First-principles data

When AlIn2Se2Te (Cm, #8) (ε_biax = -3% in the (001) plane) is calculated with rev-vdW-DF2, the mh* (harmonic average over directions) is 0.268 mₑ, the strain energy is 13.90 meV atom⁻¹ and the mean in-plane stress σ∥ (positive = tensile) is -2.547 GPa.
When Ga4SeS3 (Cm) is calculated with rVV10, the mh* (harmonic average over directions) is 0.288 mₑ, the polycrystalline shear modulus in the Voigt-Reuss-Hill approximation is 19.98 GPa, the VRH-averaged elastic modulus E is 50.12 GPa, the maximum phonon frequency at Γ (simulation cell) is 333.3 cm⁻¹, the mixing enthalpy with respect to R3m GaSe and R3m GaS is 5.508 meV atom⁻¹ and the Poisson's ratio (Voigt–Reuss–Hill average) is 0.255.
When GeInO3 (P-31m, #162) is calculated with LAK, the mh* (harmonic average over directions) is 0.922 mₑ.
We ran HLE17 on BiO6PbSbSr (F-43m, #216) and found that its mh* (harmonic average over directions) is 0.781 mₑ.
We ran r2SCAN+D3(BJ)-ATM on Ba2Cl2MgO2 (C2/m, #12) and found that its mh* (harmonic average over directions) is 2.297 mₑ.
When B4P2AsSb (Pmm2) is calculated with GGA-PBEsol, the mh* (harmonic average over directions) is 0.264 mₑ, the polycrystalline shear modulus in the Voigt-Reuss-Hill approximation is 126.2 GPa, the VRH-averaged elastic modulus E is 292.4 GPa, the Poisson's ratio (Voigt–Reuss–Hill average) is 0.158 and the Vickers hardness (empirical model) is 19.06 GPa.
When As2Be (C2/c, #15) is calculated with TM, the mh* (harmonic average over directions) is 0.189 mₑ.
We ran GGA-PBEsol on Ba3HfO7Sn (I4mm, #107) (remark: doubtful) and found that its mh* (harmonic average over directions) is 1.509 mₑ.
We ran LDA on Ba2PbSrTe4 (P2/m, #10) and found that its mh* (harmonic average over directions) is 0.489 mₑ.
When InMg2NaSe4 (Ama2, #40) is calculated with GGA-PBEsol (remark: doubtful), the mh* (harmonic average over directions) is 0.868 mₑ.
When B2NP (Pmn21) is calculated with LDA, the mh* (harmonic average over directions) is 0.383 mₑ.
We ran LAK on CdO4Zn3 (Cm, #8) and found that its mh* (harmonic average over directions) is 0.564 mₑ.
We ran GGA-PBEsol on Ga4Al3P4As3 (R3m) and found that its mh* (harmonic average over directions) is 0.234 mₑ.
We ran r2SCAN+D3(BJ) on CaO6SZn2 (R-3, #148) (remark: doubtful) and found that its mh* (harmonic average over directions) is 3.325 mₑ.
We ran r2SCAN+rVV10 on CTe2 (P42/mnm, #136) and found that its mh* (harmonic average over directions) is 0.483 mₑ.
We ran r2SCAN+rVV10 on S3Se2TeZn6 (P3m1, #156) and found that its mh* (harmonic average over directions) is 0.325 mₑ.